Simulation summary

Compound & Symmetry & System & Functional & Remark & Result \\
\hline
orthorhombic Sb2Se3 & Pnma & holes & r2SCAN with spin–orbit coupling & The undoped crystal's own electrons and holes change the coefficient by 10 μV/K or more up to 10¹⁸ per cm³ at 900 K, and the second set's often at heavier doping and lower temperature too. Those values hang on the gap, and on giving electrons and holes the same relaxation time. r2SCAN usually makes a gap too narrow. HSE06 gives these bands a gap of 1.31 eV & S (300 K, doping 1e+18 cm⁻³) 586 μV/K; S (300 K, doping 1e+19 cm⁻³) 388 μV/K; S (300 K, doping 1e+20 cm⁻³) 190 μV/K; S (300 K, doping 1e+21 cm⁻³) 38 μV/K \\
CaTa4O11 & P6322 & holes & r2SCAN with spin–orbit coupling & - & S (300 K, doping 1e+18 cm⁻³) 562 μV/K; S (300 K, doping 1e+19 cm⁻³) 367 μV/K; S (300 K, doping 1e+20 cm⁻³) 197 μV/K; S (300 K, doping 1e+21 cm⁻³) 104 μV/K \\
monoclinic NaCa$_{2}$IO$_{6}$ & P2$_{1}$/c & electrons & r2SCAN with spin–orbit coupling & - & S (300 K, doping 1e+18 cm⁻³) -451 μV/K; S (300 K, doping 1e+19 cm⁻³) -257 μV/K; S (300 K, doping 1e+20 cm⁻³) -96 μV/K; S (300 K, doping 1e+21 cm⁻³) -23 μV/K \\
rhombohedral CdGa$_{4}$As$_{4}$S & R3m & electrons & r2SCAN with spin–orbit coupling & - & S (300 K, doping 1e+18 cm⁻³) -153 μV/K; S (300 K, doping 1e+19 cm⁻³) -46 μV/K \\